Calculated properties

formula; space group; system; functional; remark; result
Ca₂AuCu; #225; -; vdW-DF2; -; "density of states within about 0.2 eV of the Fermi level 0.748 states/eV per atom; mean Fermi velocity 5.845 10⁵ m/s; Drude plasma energy (mean over directions) 5.999 eV; resistivity times mean free path, ρλ (mean over directions) 9.486 10⁻¹⁶ Ω m²"
Ir; #166; -; LDA; -; "density of states within about 0.2 eV of the Fermi level 1.033 states/eV per atom; mean Fermi velocity 5.535 10⁵ m/s; energy relative to the fcc structure 55.72 meV/atom"
V₁₂RhGe₃; #47; -; r²SCAN; -; "interband ε2 (3 eV) 19; interband ε2 (5 eV) 9.6"
Hf₂Pd₂AlSb; #122; Vac_{Al}; r²SCAN with HSE06 band edges; -; "zero phonon line (electron capture at charge +1) 0.37 eV; relaxation energy (electron capture at charge +1) 0.10 eV; mean phonon energy (electron capture at charge +1) 14 meV; lower bound on the Huang Rhys factor (electron capture at charge +1) 7.4; classical barrier to nonradiative capture (electron capture at charge +1) 0.17 eV; emission peak if radiative (electron capture at charge +1) 0.27 eV"
brookite TiO₂; #61; N_{O}, crystallographic site 8c, frac. coords. [0.18, 0.51, 0.35]; HSE06; further charges may be stable; "transition level above valence band (+3/-1) 1.91 eV; transition level below conduction band (+3/-1) 1.96 eV"
In₃Se₄; #166; -; r²SCAN+rVV10; -; "ratio of the second-greatest to the greatest of the three principal plasma energies 1; share of sunlight that a flat surface absorbs 62 %; transmittance of daylight through a film 10 nm thick 60 %; plasmonic quality −ε1/ε2 at 633 nm 0.00; reflectance at 633 nm 25 %; contrast of the reflectance between polarisations at 633 nm 5 points"
Zr₃Pd₃Zn₂Al; #38; -; r²SCAN; -; "absorption of a small sphere in water (400 to 700 nm) 15 μm²/μm³; absorption of a small sphere in water (700 to 1350 nm) 4.6 μm²/μm³"
NbC; #187; -; PBEsol+DMFT; -; "largest lasting moment of a d shell in the paramagnet 0.128 μB; largest instantaneous moment of a d shell 1.659 μB; mass enhancement of the quasiparticles 1.081"
BiS₂; #12; electron transport; HSE06+SOC; -; "Seebeck coefficient at 300 K (doping 1e+18 per cm³) -407 μV/K; Seebeck coefficient at 300 K (doping 1e+19 per cm³) -222 μV/K; Seebeck coefficient at 300 K (doping 1e+20 per cm³) -104 μV/K; Seebeck coefficient at 300 K (doping 1e+21 per cm³) -45 μV/K"
NiSbF; #59; -; r²SCAN; "has imaginary modes; without LO-TO splitting"; top optical phonon 375 cm⁻¹
diamond cubic Si; #227; (Cuᵢ + Al_{Si}) complex; HSE06; -; "binding energy (positive if they attract) (Fermi level at the valence band's top) 0.61 eV; binding energy (positive if they attract) (Fermi level at mid-gap) 0.61 eV; binding energy (positive if they attract) (Fermi level at the conduction band's bottom) 0.50 eV; binding energy (positive if they attract) (between neutral defects) 1.64 eV"
SrMgCu₂Zn₂; #164; -; r²SCAN; -; "elastic constant (C11) 123 GPa; elastic constant (C12) 43.5 GPa; elastic constant (C13) 27.7 GPa; elastic constant (C33) 88.8 GPa; elastic constant (C44) 19.9 GPa; elastic constant (C14) 2.9 GPa"